{"compound": "ThSbTe", "space_group": "P4/nmm", "method": "r2SCAN with the coupling to phonons", "electronic specific heat coefficient γ calculated with r2SCAN [mJ/(mol K²)]": 4.14}
{"compound": "Na7Tl", "space_group": "Fm-3m", "method": "r2SCAN with the coupling to phonons", "electronic specific heat coefficient γ calculated with r2SCAN [mJ/(mol K²)]": 8.21}
{"compound": "intermetallic Ti3Co3Al", "space_group": "Cmcm", "method": "r2SCAN with the coupling to phonons", "electronic specific heat coefficient γ calculated with r2SCAN [mJ/(mol K²)]": 13.81}
{"compound": "Cu4Se5S", "space_group": "Pmmn", "method": "r2SCAN with the coupling to phonons", "electronic specific heat coefficient γ calculated with r2SCAN [mJ/(mol K²)]": 27.98}
{"compound": "Ho4CSe3", "space_group": "Cmmm", "method": "r2SCAN with the coupling to phonons", "electronic specific heat coefficient γ calculated with r2SCAN [mJ/(mol K²)]": 7.15}
{"compound": "Nd2Er3Te6", "space_group": "C2/m", "method": "r2SCAN with the coupling to phonons", "electronic specific heat coefficient γ calculated with r2SCAN [mJ/(mol K²)]": 15.88}
{"compound": "intermetallic Y2PaRh2", "space_group": "C2/c", "method": "r2SCAN with the coupling to phonons", "electronic specific heat coefficient γ calculated with r2SCAN [mJ/(mol K²)]": 21.00}
{"compound": "Pt3Al5Ge", "space_group": "P3m1", "method": "r2SCAN with the coupling to phonons", "electronic specific heat coefficient γ calculated with r2SCAN [mJ/(mol K²)]": 10.34}